Calculations on F<sub>4</sub>MoO<sub>2</sub>Rb<sub>2</sub> (Ama2, No. 40) with r2SCAN meta-GGA yield a cell volume V (Z = 4) of 601.9 Å³. With r2SCAN+rVV10, we obtain for CdCl<sub>2</sub> (P4<sub>2</sub>/mnm, No. 136) a cell volume V (6 atoms) of 149.8 Å³ and a volume per atom of 24.96 Å³. With vdW-DF2, we obtain for Sb<sub>3</sub>Se<sub>8</sub>V (R-3m, No. 166) a cell volume V (hexagonal axes, Z = 3) of 1059 Å³ and a volume per atom of 29.42 Å³. Calculations on B<sub>2</sub>La<sub>3</sub>N<sub>4</sub> (Immm, No. 71) with r2SCAN meta-GGA yield a cell volume V (18 atoms) of 256.5 Å³.